DFT results

Task: estimate the r²SCAN+rVV10 result for P4/nmm LaOCl(001) on P42/m PdS(001).
Answer: ideal work of separation 0.39 J/m², d_min (film–substrate) 2.56 Å and potential step due to the interface dipole -0.66 eV

Task: estimate the r²SCAN+rVV10 result for WTe2 (001) [Pmn21] on a MoTe2 (001) [P21/m] substrate.
Answer: ideal work of separation 0.34 J/m², d_min (film–substrate) 4.04 Å and Φ(film) − Φ(substrate) -0.11 eV

Q: What does r²SCAN+rVV10 give for CuAlS2 (110) [I-42d] on a ZrO2 (100) [P42/nmc] substrate?
A: The ideal work of separation is 1.67 J/m², the d_min (film–substrate) is 1.82 Å and the potential step due to the interface dipole is 2.94 eV.

Q: What does r²SCAN+rVV10 give for MgSe (100) [Fm-3m] on a Si3N4 (10-10) [P31c] substrate?
A: The ideal work of separation is 1.40 J/m², the d_min (film–substrate) is 1.99 Å and the potential step due to the interface dipole is 0.467 eV.

Q: What does r²SCAN+rVV10 give for Al-terminated 312 MAX-structured Ti3AlC2 (0001) covered by Ta (110)?
A: The ideal work of separation is 4.11 J/m², the work of adhesion W_ad (at most 2γ_metal) is 4.11 J/m², the wetting angle θ is 64.1 deg and the equilibrium interface separation d_eq is 2.28 Å.

Q: What does r²SCAN+rVV10 give for TmTl (100) [Pm-3m] on a SnSb2Te4 (0001) [R-3m] substrate, lattice match 2 (remark: this method failed a lab check: work of separation)?
A: The ideal work of separation is 2.69 J/m².

Task: estimate the r²SCAN+rVV10 result for ThN (100) [Fm-3m] on a GdNbO4 (110) [C2/c] substrate (remark: this method failed a lab check: work of separation).
Answer: ideal work of separation 1.14 J/m²

Q: What does r²SCAN+rVV10 give for Co2FeAl (100) [Fm-3m] on a NaLuS2 (10-14) [R-3m] substrate (remark: this method failed a lab check: work of separation)?
A: The ideal work of separation is 1.28 J/m².

Task: estimate the r²SCAN+rVV10 result for GeS (001) [Pnma] on a TeO3 (01-12) [R-3c] substrate.
Answer: ideal work of separation 1.73 J/m², d_min (film–substrate) 1.78 Å and potential step due to the interface dipole -4.22 eV

Task: estimate the r²SCAN+rVV10 result for P4/mbm Ta3B2(111) on P63/mmc Sr(10-11).
Answer: ideal work of separation 2.02 J/m², d_min (film–substrate) 2.60 Å and Φ(film) − Φ(substrate) 2.46 eV

Task: estimate the r²SCAN+rVV10 result for Cmcm Hf3AlN(001) on Fm-3m ThO2(111) (remark: this method failed a lab check: work of separation).
Answer: ideal work of separation 1.43 J/m²

Q: What does r²SCAN+rVV10 give for P-4m2 AlInAs2(112) [zincblende (110)] on Imma Zn2SnO4(010) [spinel (110)]?
A: The ideal work of separation is 2.11 J/m², the d_min (film–substrate) is 1.78 Å and the potential step due to the interface dipole is 0.53 eV.